First-principles data

formula	space group	functional	remark	magnetic moment per formula unit [μB]
gold cadmium nickel selenide (Au3CdNiSe4)	P-43m	GGA-PBEsol	another spin order may be lower	0.69
RbMnTe2	I-4m2	GGA-PBE	-	4.0
nickel rhenium oxide (Ni5ReO8)	Cm	PBE+U	another spin order may be lower	0.99
Er2Au2Sn intermetallic	P4_2/mnm	r²SCAN	4f moments left out	0.00
Pb2Y2Bi4O11	P1	r2SCAN+U	-	0.00
BaB4O7	Pnma	r²SCAN	-	0.00
SrBC2Br	P2_1	r²SCAN	-	0.00
Fe3Al2Si3O12	Ia-3d	optB86b-vdW	in its own antiferromagnetic order	0.00
SrLa3Sc2Mg2Ge4H3	P4/nmm	r²SCAN	-	0.00
CaMoO4 (calcium molybdate)	I4_1/amd	r²SCAN	-	0.00
Cd2ZnTe3	Imm2	r2SCAN+rVV10	-	0.00
CrAl3 intermetallic	Pmmn	r²SCAN	-	0.00
Hf4Ni4Ga2SbAs	I-4	r²SCAN	-	0.00
BiInS3	P21/m	r2SCAN+rVV10	-	0.00
Lu2Ni6Zn11 intermetallic	R32	r²SCAN	-	0.00
Mn3Si (trimanganese silicide)	Fm-3m	MS-PBEl	-	3.0